Computed values

[r²SCAN+U and HSE06] Co2ScSnO6 (#146): elastic stiffness constant C15 = 0.0 GPa
[r²SCAN] SrAg4Sn2 (#136): ratio of absorption cross-section to particle volume for a small sphere suspended in water at wavelengths of 400 to 700 nm = 21 μm²/μm³, ratio of absorption cross-section to particle volume for a small sphere suspended in water at wavelengths of 700 to 1350 nm = 5.8 μm²/μm³
[Boltzmann equation in r²SCAN] Cu3Al3SiSe8 (#81): r2SCAN Boltzmann-transport lattice thermal conductivity anisotropy (highest/lowest direction) at room temperature = 1.09, smallest principal value of the lattice thermal conductivity tensor at room temperature from the Boltzmann transport equation with r²SCAN = 4.90 W/(m K), average frequency-normalised phonon broadening at room temperature at the r2SCAN level = 1.6 %, orientation-averaged phonon thermal conductivity at room temperature from r²SCAN Boltzmann transport calculations = 5.04 W/(m K)
[r²SCAN+rVV10] amorphous Si5Te50S45 (remark: a learned potential made the glass; this method failed its lab check; its conductivities tend to be low): κ_AF at 600 K = 0.144 W/(m K)
[r²SCAN] MoCrSi4 (C2/m): ratio of absorption cross-section to particle volume for a small sphere suspended in water at wavelengths of 400 to 700 nm = 3.4 μm²/μm³, ratio of absorption cross-section to particle volume for a small sphere suspended in water at wavelengths of 700 to 1350 nm = 1.5 μm²/μm³
[HSE06] BaMgIn3 (#119), 3 GPa: density of electronic states g(E) within roughly 0.2 eV on either side of the Fermi level = 0.242 states/eV per atom
[r²SCAN] PtCuZn (#156): imaginary part of the interband dielectric function at 3 eV = 8.6, imaginary part of the interband dielectric function at 5 eV = 7.1
[r²SCAN] BeSe (#136): ⟨ħω_LO⟩ = 69 meV
[r²SCAN+rVV10] K2Ce2PuS6 (#12): on-site magnetic moment m_Ce = 0.64 μ_B, on-site magnetic moment m_Pu = 4.60 μ_B
[r²SCAN+rVV10] Ba3CaP2Br2 (#8): CBM effective mass = 0.49 m_0
[r²SCAN] YPdAu2 (Pmmn): Bader partial charge averaged over Y sites = 1.81 e, Bader partial charge averaged over Pd sites = -0.51 e, Bader partial charge averaged over Au sites = -0.65 e
[r²SCAN + SOC] RbAgTe (#194): spin splitting of the valence band = 0.00 meV, k-linear spin-splitting coefficient of the valence band = 0.00 eV Å, conduction-band spin splitting = 0.00 meV, spin-splitting coefficient α for conduction electrons = 0.00 eV Å